With r2SCAN+rVV10, we obtain for AgGe3Te4 [Imm2, no. 44] a formation energy per atom of -0.04 eV atom⁻¹. With r2SCAN+rVV10, we obtain for C12H14BrNO2 [P2_1, no. 4] a conduction-band effective mass of 26.00 m_e. Calculations on ScNi2Pd [P4/mmm] with r²SCAN yield a formation energy per atom of -0.50 eV atom⁻¹. Calculations on Co2MgMn [P4/mmm, no. 123] (ε_biax = -2.25% in the (001) plane) with TM yield a mean atomic volume of 11.9 A^3/atom.